When PbSiC2 (space group I-42d) is calculated with DFT (r2SCAN), the cell volume is 219.8 Å³, the number of atoms in the cell is 16 and the volume per atom is 13.74 Å³.
We ran HSE12s on LaAu₂Al (space group R-3m) and found that its unit-cell volume (hexagonal axes, Z = 3) is 274.0 Å³ and its volume per atom is 22.83 Å³.
When PtAg₃ (space group C2/m) is calculated with DFT (r2SCAN), the cell volume V is 133.0 Å³ and the number of atoms in the cell is 8.
When ThNi₂Ir₃ (space group P6/mmm) is calculated with DFT (r2SCAN), the cell volume V is 96.06 Å³, the number of formula units Z is 1 and the volume per atom is 16.01 Å³.
We ran PBE+D3 on CsGdHgSe₃ (space group Cmcm) and found that its volume of the conventional unit cell is 746.4 Å³, its number of atoms in the cell is 24 and its volume per atom is 31.10 Å³.
We ran DFT (r2SCAN) on SrPd2As2 (space group I4/mmm) and found that its volume of the unit cell (10 atoms) is 198.9 Å³.
We ran rev-vdW-DF2 on TaW2ReS8 (space group P2/m) and found that its unit cell volume is 215.6 Å³ and its number of formula units Z is 1.
When Pt₃In (space group Cmmm) is calculated with PET-OMat-S (machine-learned potential), the unit cell volume is 133.6 Å³ and the number of atoms in the cell is 8.
We ran SevenNet-l3i5 (machine-learned potential) on Ir₃Ge (space group Fm-3m) and found that its unit cell volume (Z = 4) is 237.2 Å³.
When NaCuSe (space group P4/nmm) is calculated with r²SCAN+rVV10, the cell volume is 110.1 Å³ and the number of formula units Z is 2.
When CrC2 (space group P6/mmm) is calculated with DFT (r2SCAN) (remark: not the ground state), the volume of the unit cell is 24.11 Å³ and the number of formula units Z is 1.
When TmAu₄ (space group I4/m) is calculated with DFT (r2SCAN), the unit-cell volume (Z = 2) is 186.3 Å³.
We ran DFT-PBEsol on Na₃TaSe₄ (space group I-42m) and found that its unit-cell volume is 509.2 Å³, its number of formula units Z is 2 and its volume per atom is 31.82 Å³.
We ran DFT (r2SCAN) on MgPt₂Al₂ (space group Pmmn) and found that its volume of the unit cell (Z = 2) is 165.7 Å³.
We ran r²SCAN+U on CoSiAs₂O₆ (space group Ima2) and found that its volume of the unit cell is 629.2 Å³ and its number of formula units Z is 4.
We ran r²SCAN+rVV10 on BaHg₂Tl₆ (space group P4/mmm) and found that its volume of the unit cell (Z = 1) is 269.4 Å³ and its volume per atom is 29.93 Å³.